Simulation summary

CaZrO3 in R-3c
functional: MACE-MPA-0 (machine-learned potential)
unit cell volume (hexagonal axes, 30 atoms): 408.9 Å³
volume per atom: 13.63 Å³

rhombohedral Be$_2$Cd$_3$S$_3$Te$_2$ in R3m, no. 160
functional: DFT (PBEsol)
unit cell volume (hexagonal axes, Z = 3): 710.6 Å³

hexagonal CsFN15Si6Ta6 in No. 174
functional: r2SCAN meta-GGA
unit cell volume: 375.3 Å³
number of atoms in the cell: 29

AlGaSnO5 in P2/m
functional: SevenNet-l3i5 (machine-learned potential)
unit cell volume: 374.3 Å³
number of atoms in the cell: 32
volume per atom: 11.70 Å³

AgAlSe2 in P42/m
functional: DFT (PBEsol)
unit cell volume: 224.6 Å³
number of formula units Z: 2
volume per atom: 28.07 Å³

tetragonal Li$_3$BiS$_4$ in I4/mmm, no. 139
functional: r2SCAN meta-GGA
unit cell volume: 298.1 Å³
number of formula units Z: 2

orthorhombic Cd$_3$F$_2$Br$_3$Cl in Fmm2, no. 42
functional: optB88-vdW
unit cell volume: 1081 Å³
number of atoms in the cell: 36

PbGeO2 in Cmc21
functional: DFT (PBE)
unit cell volume: 279.4 Å³
number of formula units Z: 4